* CdLaIn4 (P4/mmm, No. 123): PET-OMAD-S (machine-learned potential) unit-cell volume (Z = 1) 154.4 Å³
* FeCs2Se2 (Ibam, No. 72): DFT-r2SCAN unit cell volume 712.6 Å³, number of atoms in the cell 20
* Mo (molybdenum): DFT-PBEsol unit cell volume (2 atoms) 30.71 Å³, volume per atom 15.36 Å³
* AgRh3 (P4/mmm, No. 123): MACE-MPA-0 (machine-learned potential) unit-cell volume 60.14 Å³, number of formula units Z 1
* C (carbon) (P4_32_12, No. 96): SCC-DFTB (tight binding) volume of the unit cell 67.54 Å³, number of atoms in the cell 12, volume per atom 5.628 Å³
* Sr4BaO5 (Immm, No. 71): rigid-ion Morse (force field) volume of the conventional unit cell 355.4 Å³, number of formula units Z 2, volume per atom 17.77 Å³
* Ta3Te (Pm-3n): DFT-HSE06 unit cell volume 144.6 Å³, number of atoms in the cell 8, volume per atom 18.07 Å³
* PbSi5C5Sn (Cm, No. 8): DFT-PBE cell volume (24 atoms) 365.1 Å³
* Al2Ag2Se2TeS (P1, No. 1): mBEEF volume of the unit cell 203.0 Å³, number of formula units Z 1
* P2Se5 (phosphorus pentaselenide) (Fdd2, No. 43): r²SCAN+rVV10 cell volume 1635 Å³, number of atoms in the cell 56
* W2V2NaKO12 (Pc, No. 7): DFT-r2SCAN unit cell volume (36 atoms) 533.9 Å³, volume per atom 14.83 Å³
* PdCaF6 (Fm-3m, No. 225): DFT-HSE06 unit cell volume 571.5 Å³, number of formula units Z 4, volume per atom 17.86 Å³